[r2SCAN] Sr2Cu3SnGe4 (P-4m2): interband ε2 (3 eV) = 17, interband ε2 (5 eV) = 7.6
[r²SCAN+rVV10] La6AsSe5 (C2/m): interband ε2 (0.5 eV) = 4.3, interband ε2 (0.75 eV) = 2.1, interband ε2 (1 eV) = 1.5, interband ε2 (1.25 eV) = 1.1, interband ε2 (1.5 eV) = 1.4, interband ε2 (2 eV) = 1.9
[r2SCAN] Zn2Au2Mg2Ca (R-3m): interband ε2 (3 eV) = 7.6, interband ε2 (5 eV) = 5.6
[r2SCAN] Ir6TiMg5 (Immm): interband ε2 (0.5 eV) = 121, interband ε2 (0.75 eV) = 39, interband ε2 (1 eV) = 20, interband ε2 (1.25 eV) = 11, interband ε2 (1.5 eV) = 8.5, interband ε2 (2 eV) = 16
[r2SCAN] GaRhSc (P-62m): interband ε2 (0.5 eV) = 111, interband ε2 (0.75 eV) = 82, interband ε2 (1 eV) = 40, interband ε2 (1.25 eV) = 25, interband ε2 (1.5 eV) = 18, interband ε2 (2 eV) = 12
[r2SCAN] InZn4As3 (R-3m): interband ε2 (3 eV) = 29, interband ε2 (5 eV) = 9.8
[r2SCAN] InAuCa (P-6m2): interband ε2 (3 eV) = 8.0, interband ε2 (5 eV) = 6.7
[r2SCAN] AlZrPd2 (R-3m): interband ε2 (0.5 eV) = 32, interband ε2 (0.75 eV) = 41, interband ε2 (1 eV) = 25, interband ε2 (1.25 eV) = 18, interband ε2 (1.5 eV) = 12, interband ε2 (2 eV) = 10
[r2SCAN] O1-TiLiS2: interband ε2 (3 eV) = 6.1, interband ε2 (5 eV) = 9.4
[r²SCAN+rVV10] Y4AsTe2Se (P2/m): interband ε2 (3 eV) = 4.2, interband ε2 (5 eV) = 9.2
[r2SCAN] Al4Pt2Sc (Pnma): interband ε2 (3 eV) = 12, interband ε2 (5 eV) = 7.3
[r2SCAN] Rh6TaTi (P4/mmm): interband ε2 (0.5 eV) = 21, interband ε2 (0.75 eV) = 28, interband ε2 (1 eV) = 47, interband ε2 (1.25 eV) = 39, interband ε2 (1.5 eV) = 37, interband ε2 (2 eV) = 46
[r2SCAN] HfFeRhSn (F-43m): interband ε2 (0.5 eV) = 55, interband ε2 (0.75 eV) = 32, interband ε2 (1 eV) = 26, interband ε2 (1.25 eV) = 19, interband ε2 (1.5 eV) = 19, interband ε2 (2 eV) = 11
[r2SCAN] Al3Yb (Pm-3m): interband ε2 (0.5 eV) = 39, interband ε2 (0.75 eV) = 78, interband ε2 (1 eV) = 42, interband ε2 (1.25 eV) = 29, interband ε2 (1.5 eV) = 26, interband ε2 (2 eV) = 34
[r2SCAN] InZn2Au2AgY3 (Amm2): interband ε2 (3 eV) = 12, interband ε2 (5 eV) = 5.7
[r2SCAN] Sn4Pt4Sr3 (I-43m): interband ε2 (3 eV) = 8.1, interband ε2 (5 eV) = 5.2
[r²SCAN+rVV10] AuAg3Te2 (Ibam): interband ε2 (3 eV) = 15, interband ε2 (5 eV) = 6.3
[r2SCAN] PdMg4Ba (Pmma): interband ε2 (3 eV) = 5.5, interband ε2 (5 eV) = 2.3
[r2SCAN] Zn2Lu (Imma): interband ε2 (3 eV) = 8.0, interband ε2 (5 eV) = 9.5
[r2SCAN] RuNi2W (P4/mmm): interband ε2 (0.5 eV) = 71, interband ε2 (0.75 eV) = 54, interband ε2 (1 eV) = 57, interband ε2 (1.25 eV) = 71, interband ε2 (1.5 eV) = 55, interband ε2 (2 eV) = 44
[r2SCAN] Al5Pt4La2 (Fmmm): interband ε2 (0.5 eV) = 75, interband ε2 (0.75 eV) = 47, interband ε2 (1 eV) = 33, interband ε2 (1.25 eV) = 21, interband ε2 (1.5 eV) = 18, interband ε2 (2 eV) = 18
[r2SCAN] TaZrMg (Cmme): interband ε2 (3 eV) = 13, interband ε2 (5 eV) = 9.4
[r2SCAN] Au2PdMn (I-4m2): interband ε2 (3 eV) = 15, interband ε2 (5 eV) = 5.0
[r2SCAN] PdY6Si2 (P-62m): interband ε2 (0.5 eV) = 32, interband ε2 (0.75 eV) = 38, interband ε2 (1 eV) = 35, interband ε2 (1.25 eV) = 26, interband ε2 (1.5 eV) = 17, interband ε2 (2 eV) = 12
[r2SCAN] MgTaIr2 (Pmmm): interband ε2 (0.5 eV) = 24, interband ε2 (0.75 eV) = 14, interband ε2 (1 eV) = 15, interband ε2 (1.25 eV) = 17, interband ε2 (1.5 eV) = 18, interband ε2 (2 eV) = 19
[r2SCAN] Hg3Er (P63/mmc): interband ε2 (0.5 eV) = 107, interband ε2 (0.75 eV) = 62, interband ε2 (1 eV) = 48, interband ε2 (1.25 eV) = 35, interband ε2 (1.5 eV) = 27, interband ε2 (2 eV) = 13
[r2SCAN] Be17Hf2 (P63/mmc): interband ε2 (3 eV) = 14, interband ε2 (5 eV) = 12
[r2SCAN] BaMg6Zn2 (P4/mmm): interband ε2 (3 eV) = 4.2, interband ε2 (5 eV) = 1.4
[r2SCAN] TaScP2 (R3m): interband ε2 (3 eV) = 14, interband ε2 (5 eV) = 12
[r2SCAN] PtRuCrMo (Pmmm): interband ε2 (3 eV) = 28, interband ε2 (5 eV) = 8.1
[r2SCAN] PbAuNd (P63/mmc): interband ε2 (0.5 eV) = 35, interband ε2 (0.75 eV) = 62, interband ε2 (1 eV) = 38, interband ε2 (1.25 eV) = 30, interband ε2 (1.5 eV) = 28, interband ε2 (2 eV) = 17
[r2SCAN] Al2Ru3La5 (I213): interband ε2 (3 eV) = 17, interband ε2 (5 eV) = 7.0